compound	symmetry	case	theory	remark	result
Ba2 F2 O9 Ti4	C2/m, monoclinic	holes	HSE06+SOC	The holes are so heavy that they may hop rather than move in bands, which the calculation assumes	Seebeck coefficient at 300 K (doping 1e+18 per cm³) 784 μV/K; Seebeck coefficient at 300 K (doping 1e+19 per cm³) 586 μV/K; Seebeck coefficient at 300 K (doping 1e+20 per cm³) 387 μV/K; Seebeck coefficient at 300 K (doping 1e+21 per cm³) 188 μV/K
Ba4 O10 Ti3	I4/mmm, tetragonal	electrons	HSE06+SOC	-	Seebeck coefficient at 300 K (doping 1e+18 per cm³) -528 μV/K; Seebeck coefficient at 300 K (doping 1e+19 per cm³) -330 μV/K; Seebeck coefficient at 300 K (doping 1e+20 per cm³) -138 μV/K; Seebeck coefficient at 300 K (doping 1e+21 per cm³) -25 μV/K
Sc3OsC4	C2/m	holes	r2SCAN+SOC	The undoped crystal's own electrons and holes change the coefficient by 10 μV/K or more up to 10²¹ per cm³ at 300 K, up to 10²¹ at 600 K and up to 10²¹ at 900 K, and the second set's often at heavier doping and lower temperature too. Those values hang on the overlap, and on giving electrons and holes the same relaxation time. r2SCAN can close a real gap. HSE06 gives these bands no gap	Seebeck coefficient at 300 K (doping 1e+18 per cm³) 15 μV/K; Seebeck coefficient at 300 K (doping 1e+19 per cm³) 15 μV/K; Seebeck coefficient at 300 K (doping 1e+20 per cm³) 15 μV/K; Seebeck coefficient at 300 K (doping 1e+21 per cm³) 13 μV/K
Mo2 Se6 W1	P3m1, trigonal	electrons	HSE06+SOC	-	Seebeck coefficient at 300 K (doping 1e+18 per cm³) -588 μV/K; Seebeck coefficient at 300 K (doping 1e+19 per cm³) -392 μV/K; Seebeck coefficient at 300 K (doping 1e+20 per cm³) -208 μV/K; Seebeck coefficient at 300 K (doping 1e+21 per cm³) -65 μV/K
Ag1 Cu1 F2 Se2 Sr2	P4̄m2, tetragonal	holes	r2SCAN+SOC	-	Seebeck coefficient at 300 K (doping 1e+18 per cm³) 578 μV/K; Seebeck coefficient at 300 K (doping 1e+19 per cm³) 382 μV/K; Seebeck coefficient at 300 K (doping 1e+20 per cm³) 200 μV/K; Seebeck coefficient at 300 K (doping 1e+21 per cm³) 74 μV/K
In1 K1 P2 S7	C2, monoclinic	holes	HSE06+SOC	-	Seebeck coefficient at 300 K (doping 1e+18 per cm³) 640 μV/K; Seebeck coefficient at 300 K (doping 1e+19 per cm³) 441 μV/K; Seebeck coefficient at 300 K (doping 1e+20 per cm³) 245 μV/K; Seebeck coefficient at 300 K (doping 1e+21 per cm³) 67 μV/K
C12H6Li2O4	P21/c	holes	r2SCAN+SOC	-	Seebeck coefficient at 300 K (doping 1e+18 per cm³) 716 μV/K; Seebeck coefficient at 300 K (doping 1e+19 per cm³) 517 μV/K; Seebeck coefficient at 300 K (doping 1e+20 per cm³) 318 μV/K; Seebeck coefficient at 300 K (doping 1e+21 per cm³) 118 μV/K
Ga7 Te10	R32, rhombohedral	electrons	hybrid DFT (HSE06)	-	Seebeck coefficient at 300 K (doping 1e+18 per cm³) -612 μV/K; Seebeck coefficient at 300 K (doping 1e+19 per cm³) -415 μV/K; Seebeck coefficient at 300 K (doping 1e+20 per cm³) -227 μV/K; Seebeck coefficient at 300 K (doping 1e+21 per cm³) -69 μV/K
Ba3 Ga2 Ge4 O14	P321, trigonal	electrons	HSE06+SOC	-	Seebeck coefficient at 300 K (doping 1e+18 per cm³) -366 μV/K; Seebeck coefficient at 300 K (doping 1e+19 per cm³) -179 μV/K; Seebeck coefficient at 300 K (doping 1e+20 per cm³) -52 μV/K
SrBi2O4	C2/m	holes	HSE06+SOC	-	Seebeck coefficient at 300 K (doping 1e+18 per cm³) 674 μV/K; Seebeck coefficient at 300 K (doping 1e+19 per cm³) 476 μV/K; Seebeck coefficient at 300 K (doping 1e+20 per cm³) 282 μV/K; Seebeck coefficient at 300 K (doping 1e+21 per cm³) 116 μV/K
sodium hexahydroxyplatinate	P3̄, trigonal	holes	r2SCAN+SOC	The holes are so heavy that they may hop rather than move in bands, which the calculation assumes	Seebeck coefficient at 300 K (doping 1e+18 per cm³) 808 μV/K; Seebeck coefficient at 300 K (doping 1e+19 per cm³) 609 μV/K; Seebeck coefficient at 300 K (doping 1e+20 per cm³) 411 μV/K; Seebeck coefficient at 300 K (doping 1e+21 per cm³) 213 μV/K
B3 Ca1 Ga1 O7	Cmme, orthorhombic	holes	HSE06+SOC	-	Seebeck coefficient at 300 K (doping 1e+18 per cm³) 666 μV/K; Seebeck coefficient at 300 K (doping 1e+19 per cm³) 469 μV/K; Seebeck coefficient at 300 K (doping 1e+20 per cm³) 284 μV/K; Seebeck coefficient at 300 K (doping 1e+21 per cm³) 132 μV/K
C₁₆H₂₄AgKN₄O₁₂	I4/m, tetragonal	electrons	r2SCAN+SOC	The electrons are so heavy that they may hop rather than move in bands, which the calculation assumes	Seebeck coefficient at 300 K (doping 1e+18 per cm³) -707 μV/K; Seebeck coefficient at 300 K (doping 1e+19 per cm³) -508 μV/K; Seebeck coefficient at 300 K (doping 1e+20 per cm³) -307 μV/K; Seebeck coefficient at 300 K (doping 1e+21 per cm³) -85 μV/K
Br1 O1 Rb3	Pm3̄m, cubic	electrons	HSE06+SOC	-	Seebeck coefficient at 300 K (doping 1e+18 per cm³) -368 μV/K; Seebeck coefficient at 300 K (doping 1e+19 per cm³) -181 μV/K; Seebeck coefficient at 300 K (doping 1e+20 per cm³) -53 μV/K
Al4 O11 Y4	P1, triclinic	holes	r2SCAN+SOC	-	Seebeck coefficient at 300 K (doping 1e+18 per cm³) 575 μV/K; Seebeck coefficient at 300 K (doping 1e+19 per cm³) 377 μV/K; Seebeck coefficient at 300 K (doping 1e+20 per cm³) 182 μV/K; Seebeck coefficient at 300 K (doping 1e+21 per cm³) 33 μV/K
H4 K2 Pt1	P4₂/mnm, tetragonal	holes	r2SCAN+SOC	The holes are so heavy that they may hop rather than move in bands, which the calculation assumes	Seebeck coefficient at 300 K (doping 1e+18 per cm³) 848 μV/K; Seebeck coefficient at 300 K (doping 1e+19 per cm³) 649 μV/K; Seebeck coefficient at 300 K (doping 1e+20 per cm³) 450 μV/K; Seebeck coefficient at 300 K (doping 1e+21 per cm³) 249 μV/K
Ag1 Ga1 S3 Zn1	Cm, monoclinic	electrons	HSE06+SOC	-	Seebeck coefficient at 300 K (doping 1e+18 per cm³) -290 μV/K; Seebeck coefficient at 300 K (doping 1e+19 per cm³) -119 μV/K; Seebeck coefficient at 300 K (doping 1e+20 per cm³) -32 μV/K
ordered Ba₀.₅Sr₀.₅Te₂	P4/nbm, tetragonal	holes	r2SCAN+SOC	The undoped crystal's own electrons and holes change the coefficient by 10 μV/K or more up to 10¹⁸ per cm³ at 600 K and up to 10¹⁹ at 900 K, and the second set's often at heavier doping and lower temperature too. Those values hang on the gap, and on giving electrons and holes the same relaxation time. r2SCAN usually makes a gap too narrow. HSE06 gives these bands a gap of 0.94 eV	Seebeck coefficient at 300 K (doping 1e+18 per cm³) 409 μV/K; Seebeck coefficient at 300 K (doping 1e+19 per cm³) 218 μV/K; Seebeck coefficient at 300 K (doping 1e+20 per cm³) 74 μV/K
Al1 Ga1 P2 S8	P222, orthorhombic	electrons	HSE06+SOC	-	Seebeck coefficient at 300 K (doping 1e+18 per cm³) -690 μV/K; Seebeck coefficient at 300 K (doping 1e+19 per cm³) -492 μV/K; Seebeck coefficient at 300 K (doping 1e+20 per cm³) -294 μV/K; Seebeck coefficient at 300 K (doping 1e+21 per cm³) -103 μV/K
Cs2SiS3	C2/m	holes	r2SCAN+SOC	The holes are so heavy that they may hop rather than move in bands, which the calculation assumes	Seebeck coefficient at 300 K (doping 1e+18 per cm³) 721 μV/K; Seebeck coefficient at 300 K (doping 1e+19 per cm³) 522 μV/K; Seebeck coefficient at 300 K (doping 1e+20 per cm³) 324 μV/K; Seebeck coefficient at 300 K (doping 1e+21 per cm³) 125 μV/K
Sr(BF4)2	P-3m1	holes	HSE06+SOC	The holes are so heavy that they may hop rather than move in bands, which the calculation assumes	Seebeck coefficient at 300 K (doping 1e+18 per cm³) 800 μV/K; Seebeck coefficient at 300 K (doping 1e+19 per cm³) 602 μV/K; Seebeck coefficient at 300 K (doping 1e+20 per cm³) 405 μV/K; Seebeck coefficient at 300 K (doping 1e+21 per cm³) 218 μV/K
As4 Ni3 Pd1 Ti1 Zr2	Pm, monoclinic	holes	r2SCAN+SOC	The undoped crystal's own electrons and holes change the coefficient by 10 μV/K or more up to 10²⁰ per cm³ at 300 K, up to 10²¹ at 600 K and up to 10²¹ at 900 K, and the second set's often at heavier doping and lower temperature too. Those values, of which some even have their sign reversed, hang on the overlap, and on giving electrons and holes the same relaxation time. r2SCAN can close a real gap. HSE06 gives these bands no gap	Seebeck coefficient at 300 K (doping 1e+18 per cm³) -3 μV/K; Seebeck coefficient at 300 K (doping 1e+19 per cm³) -3 μV/K; Seebeck coefficient at 300 K (doping 1e+20 per cm³) 5 μV/K; Seebeck coefficient at 300 K (doping 1e+21 per cm³) 34 μV/K
D024 HfPt₃	-	electrons	HSE06+SOC	-	Seebeck coefficient at 300 K (doping 1e+18 per cm³) -1 μV/K; Seebeck coefficient at 300 K (doping 1e+19 per cm³) -2 μV/K; Seebeck coefficient at 300 K (doping 1e+20 per cm³) -3 μV/K; Seebeck coefficient at 300 K (doping 1e+21 per cm³) -9 μV/K
PbTe2	Pa-3	electrons	r2SCAN+SOC	The undoped crystal's own electrons and holes change the coefficient by 10 μV/K or more up to 10¹⁹ per cm³ at 300 K, up to 10²⁰ at 600 K and up to 10²¹ at 900 K, and the second set's often at heavier doping and lower temperature too. Those values, of which some even have their sign reversed, hang on the gap, and on giving electrons and holes the same relaxation time. r2SCAN can close a real gap. HSE06 gives these bands no gap	Seebeck coefficient at 300 K (doping 1e+18 per cm³) -36 μV/K; Seebeck coefficient at 300 K (doping 1e+19 per cm³) -212 μV/K; Seebeck coefficient at 300 K (doping 1e+20 per cm³) -199 μV/K; Seebeck coefficient at 300 K (doping 1e+21 per cm³) -66 μV/K
Ba1 Pd1 Te1	I4₁md, tetragonal	electrons	r2SCAN+SOC	The undoped crystal's own electrons and holes change the coefficient by 10 μV/K or more up to 10¹⁸ per cm³ at 600 K and up to 10¹⁹ at 900 K, and the second set's often at heavier doping and lower temperature too. Those values, of which some even have their sign reversed, hang on the gap, and on giving electrons and holes the same relaxation time. r2SCAN usually makes a gap too narrow. HSE06 gives these bands a gap of 1.08 eV	Seebeck coefficient at 300 K (doping 1e+18 per cm³) -397 μV/K; Seebeck coefficient at 300 K (doping 1e+19 per cm³) -256 μV/K; Seebeck coefficient at 300 K (doping 1e+20 per cm³) -204 μV/K; Seebeck coefficient at 300 K (doping 1e+21 per cm³) -112 μV/K
Ga1 N1 O2 Zn2	Cmc2₁, orthorhombic	electrons	r2SCAN+SOC	-	Seebeck coefficient at 300 K (doping 1e+18 per cm³) -281 μV/K; Seebeck coefficient at 300 K (doping 1e+19 per cm³) -112 μV/K; Seebeck coefficient at 300 K (doping 1e+20 per cm³) -30 μV/K
Cu1 S4 Sr1 Ta1	P2₁/m, monoclinic	electrons	HSE06+SOC	-	Seebeck coefficient at 300 K (doping 1e+18 per cm³) -644 μV/K; Seebeck coefficient at 300 K (doping 1e+19 per cm³) -447 μV/K; Seebeck coefficient at 300 K (doping 1e+20 per cm³) -258 μV/K; Seebeck coefficient at 300 K (doping 1e+21 per cm³) -106 μV/K
La1 Mg3 Sb3	R3̄, rhombohedral	electrons	HSE06+SOC	-	Seebeck coefficient at 300 K (doping 1e+18 per cm³) -608 μV/K; Seebeck coefficient at 300 K (doping 1e+19 per cm³) -410 μV/K; Seebeck coefficient at 300 K (doping 1e+20 per cm³) -216 μV/K; Seebeck coefficient at 300 K (doping 1e+21 per cm³) -50 μV/K
Li2SiF6	P321	holes	HSE06+SOC	The holes are so heavy that they may hop rather than move in bands, which the calculation assumes	Seebeck coefficient at 300 K (doping 1e+18 per cm³) 836 μV/K; Seebeck coefficient at 300 K (doping 1e+19 per cm³) 638 μV/K; Seebeck coefficient at 300 K (doping 1e+20 per cm³) 440 μV/K; Seebeck coefficient at 300 K (doping 1e+21 per cm³) 245 μV/K
Cs1 S2 Sm1	P6₃/mmc, hexagonal	holes	hybrid DFT (HSE06)	-	Seebeck coefficient at 300 K (doping 1e+18 per cm³) 630 μV/K; Seebeck coefficient at 300 K (doping 1e+19 per cm³) 432 μV/K; Seebeck coefficient at 300 K (doping 1e+20 per cm³) 236 μV/K; Seebeck coefficient at 300 K (doping 1e+21 per cm³) 73 μV/K
Ag1 Bi1 Mo4 O14	I4, tetragonal	holes	r2SCAN+SOC	The holes are so heavy that they may hop rather than move in bands, which the calculation assumes	Seebeck coefficient at 300 K (doping 1e+18 per cm³) 756 μV/K; Seebeck coefficient at 300 K (doping 1e+19 per cm³) 557 μV/K; Seebeck coefficient at 300 K (doping 1e+20 per cm³) 357 μV/K; Seebeck coefficient at 300 K (doping 1e+21 per cm³) 146 μV/K
cubic potassium fluorosilicate	Fm3̄m, cubic	holes	HSE06+SOC	The holes are so heavy that they may hop rather than move in bands, which the calculation assumes	Seebeck coefficient at 300 K (doping 1e+18 per cm³) 851 μV/K; Seebeck coefficient at 300 K (doping 1e+19 per cm³) 652 μV/K; Seebeck coefficient at 300 K (doping 1e+20 per cm³) 454 μV/K; Seebeck coefficient at 300 K (doping 1e+21 per cm³) 256 μV/K